Simulation summary

- AuSn4 with Sb on 6 of 16 Sn sites: r²SCAN (remark: it fails the test of stability) volume change on forming from the elements 12.43 %, heat of formation -0.0598 eV/atom, energy above competing phases 0.0510 eV/atom
- Cu-alloyed Ni2Ga (Cu site fraction 1/16 on the Ni sublattice): r²SCAN (remark: it fails the test of stability) volume change on forming from the elements -15.2 %, heat of formation -0.322 eV/atom, energy above competing phases 0.0047 eV/atom
- Ag3In alloyed with Fe at 7 of 15 Ag positions and Al at 1 of 5 In positions: r²SCAN (remark: it fails the test of stability) volume change on forming from the elements -4.63 %, heat of formation 0.120 eV/atom, energy above competing phases 0.19 eV/atom
- Co-alloyed AuIn2 (Co site fraction 1/7 on the Au sublattice): r²SCAN volume change on forming from the elements -0.57 %, heat of formation -0.2608 eV/atom, energy above competing phases 0.0067 eV/atom
- Ni3Sn: r²SCAN volume change on forming from the elements -15.1 %, heat of formation -62.0 kJ/mol, energy above competing phases 2.20 kJ/mol
- Cu10Sn3 alloyed with Au at 2 of 20 Cu positions and Ga at 2 of 6 Sn positions: r²SCAN volume change on forming from the elements -7.50 %, heat of formation -0.0267 eV/atom, energy above competing phases 0.042 eV/atom
- Pt8Al21(s): r²SCAN volume change on forming from the elements -1.70 %, heat of formation -2265 kJ/mol, energy above competing phases -28.4 kJ/mol, Young's modulus 184 GPa, bulk modulus 146 GPa, shear modulus 71 GPa
- Ag3Sb(s): r²SCAN volume change on forming from the elements -6.73 %, heat of formation 16.92 kJ/mol, energy above competing phases 16.8 kJ/mol, Young's modulus 53.7 GPa, bulk modulus 84 GPa, shear modulus 19 GPa